Calculated properties

| crystal | space group | theory | remark | result |
|---|---|---|---|---|
| BaCuSi | Pnma | DFT (r2SCAN) | - | total spin moment per formula unit 0.00 μB |
| SrCu6In6 | Immm | DFT (r2SCAN) | - | magnetic moment 0.00 μB/formula unit |
| Eu2PtCu2Si5 | Ibam | PBE+U | another spin order may be lower | magnetic moment 13.95 μB/formula unit |
| Y8C3O | R-3m | rev-vdW-DF2 | - | total magnetic moment per formula unit 0.00 μB |